First-principles data

crystal, space group, method, average distance from Cu to its 4 nearest neighbors [Å]
CuAgCdSnSTe3, P1, DFT-r2SCAN, 2.510